First-principles data

DFT-PBE gives rocksalt ZrC a density of states within about 0.2 eV of the Fermi level of 0.154 states/eV per atom, a mean Fermi velocity of 5.617 10⁵ m/s, a Drude plasma energy (mean over directions) of 3.156 eV and a resistivity times mean free path, ρλ (mean over directions) of 31.59 10⁻¹⁶ Ω m². vdW-DF3-opt2 gives IrAuS2 (P2/c, #13) a density of 9.98 g/cm³, an energy above competing phases of 198 meV/atom and a states at Fermi level of 0.14 per eV per atom.